Computed values

1. tetragonal ZrTi4 (101) surface (No. 87), 10.5 Å thick film: hybrid DFT (HSE06) work function 3.5 eV
2. monoclinic LaScTa2O8 (No. 5): MACE-MPA-0 (machine-learned potential) lowest optical phonon at the zone centre (negative if imaginary) 77.87 cm⁻¹
3. triclinic CuRu2(P2O7)2 (No. 2): DFT (r2SCAN) states at the Fermi level per eV per atom of its element (Cu 3d) 0.36, states at the Fermi level per eV per atom of its element (Ru 4d) 1.22, states at the Fermi level per eV per atom of its element (P 3p) 0.014, states at the Fermi level per eV per atom of its element (O 2p) 0.053
4. 2H-SiC: DFT (r2SCAN) energy above hull 0.0 meV/atom, cohesive energy 6.44 eV/atom, density 3.22 g/cm³ [experiment: density 3.2 g/cm³ (2H wurtzite, single crystal, X-ray density, X-ray diffraction); SiC (phase not stated): cohesive energy 1250 kJ/mol]
5. YPt2(100) (Fd-3m) on a Cs2S(100) (Pnma) substrate: r2SCAN+rVV10 shortest distance across 2.71 Å, interface dipole 3.55 eV
6. BaCu2O2(100) (I41/amd)/BiTaO4(010) (Pnna) interface: r2SCAN+rVV10 with HSE06 band edges valence offset (film less substrate) 1.49 eV, conduction offset (film less substrate) -0.14 eV
7. tetragonal Zn2GeSiP4 (No. 82), P vacancy: r2SCAN with HSE06 band edges transition level above valence band (+1/0) 0.72 eV, transition level below conduction band (+1/0) 1.17 eV, transition level above valence band (0/-1) 1.20 eV, transition level below conduction band (0/-1) 0.68 eV
8. hexagonal SrP (No. 189): HSE06 + spin-orbit coupling undoped conductivity over relaxation time (a, 600 K) 4.2e-05 ×10¹⁸ per Ω m s, undoped conductivity over relaxation time (a, 900 K) 0.0029 ×10¹⁸ per Ω m s, undoped conductivity over relaxation time (c, 600 K) 0.00020 ×10¹⁸ per Ω m s, undoped conductivity over relaxation time (c, 900 K) 0.014 ×10¹⁸ per Ω m s
9. VN(100) (Fm-3m) deposited on SrTiO3(100) (Pm-3m): r2SCAN+rVV10 with HSE06 band edges (remark: this method failed a lab check: a barrier's change between two metals on one substrate) electron barrier 0.24 eV, hole barrier 3.10 eV
10. trigonal GaSF (No. 156): r2SCAN+rVV10 layer spacing in the crystal 5.00 Å, shortest contact between layers 3.13 Å
11. alpha-quartz SiO2 (P3221), B on Si's site: hybrid DFT (HSE06) transition level above valence band (+1/0) 0.26 eV, transition level below conduction band (+1/0) 7.52 eV, transition level above valence band (0/-1) 1.89 eV, transition level below conduction band (0/-1) 5.89 eV
12. monoclinic GdS2 (No. 14): DFT (r2SCAN) calculated band gap 0.7 eV